Computed values

Al9Pt3Ca2 (Cmcm, orthorhombic) by r2SCAN => rms displacement along one axis at 298 K (Ca) 0.078 Å, rms displacement along one axis at 298 K (Pt) 0.063 Å, rms displacement along one axis at 298 K (Al) 0.077 Å
PtMg2 (I4/mcm, tetragonal) by r2SCAN => rms displacement along one axis at 298 K (Mg) 0.103 Å, rms displacement along one axis at 298 K (Pt) 0.082 Å
SbTe (P-3m1, trigonal) by r2SCAN+rVV10 => rms displacement along one axis at 298 K (Sb) 0.124 Å, rms displacement along one axis at 298 K (Te) 0.107 Å
Ba(N3)Cl (P21/m) by r2SCAN => rms displacement along one axis at 298 K (Ba) 0.105 Å, rms displacement along one axis at 298 K (N) 0.127 Å, rms displacement along one axis at 298 K (Cl) 0.121 Å
MgZn2Se3 (Cc) by r2SCAN => rms displacement along one axis at 298 K (Mg) 0.118 Å, rms displacement along one axis at 298 K (Zn) 0.117 Å, rms displacement along one axis at 298 K (Se) 0.103 Å
VHf2Ba3O9 (C2/m, monoclinic) by r2SCAN+U => rms displacement along one axis at 298 K (Ba) 0.074 Å, rms displacement along one axis at 298 K (Hf) 0.053 Å, rms displacement along one axis at 298 K (V) 0.059 Å, rms displacement along one axis at 298 K (O) 0.081 Å
SC16 GaAs (Pa-3) by r2SCAN => rms displacement along one axis at 298 K (Ga) 0.093 Å, rms displacement along one axis at 298 K (As) 0.084 Å
RuSbO4 (I4_1md, tetragonal) by r2SCAN => rms displacement along one axis at 298 K (Ru) 0.049 Å, rms displacement along one axis at 298 K (Sb) 0.051 Å, rms displacement along one axis at 298 K (O) 0.072 Å
KZn2BO3Cl2 (R32, rhombohedral) by r2SCAN => rms displacement along one axis at 298 K (K) 0.194 Å, rms displacement along one axis at 298 K (Zn) 0.116 Å, rms displacement along one axis at 298 K (B) 0.110 Å, rms displacement along one axis at 298 K (O) 0.134 Å, rms displacement along one axis at 298 K (Cl) 0.182 Å
stannite copper zinc silicon sulfide (I-42m, tetragonal) by r2SCAN => rms displacement along one axis at 298 K (Cu) 0.117 Å, rms displacement along one axis at 298 K (Zn) 0.105 Å, rms displacement along one axis at 298 K (Si) 0.081 Å, rms displacement along one axis at 298 K (S) 0.088 Å
MnTiO4 (P21/c) by r2SCAN+U => rms displacement along one axis at 298 K (Mn) 0.053 Å, rms displacement along one axis at 298 K (Ti) 0.066 Å, rms displacement along one axis at 298 K (O) 0.067 Å
Ga5CuO8 (F-43m, cubic) by r2SCAN => rms displacement along one axis at 298 K (Cu) 0.112 Å, rms displacement along one axis at 298 K (Ga) 0.069 Å, rms displacement along one axis at 298 K (O) 0.073 Å